DFT results

HfAl4C4 [P3m1, no. 156]; r²SCAN; unit cell volume: 211.0 Å³; number of atoms in the cell: 18
RbLiCdS2 [P3m1, no. 156]; MS1; volume of the unit cell (5 atoms): 125.4 Å³
Cr6AlSi [P4/mmm]; GGA-PBEsol (remark: doubtful); volume of the conventional unit cell: 94.48 Å³; number of atoms in the cell: 8
ordered Sn3Te0.5Se1.5 [Amm2, no. 38]; rVV10; conventional cell volume: 621.0 Å³; number of atoms in the cell: 20; volume per atom: 31.05 Å³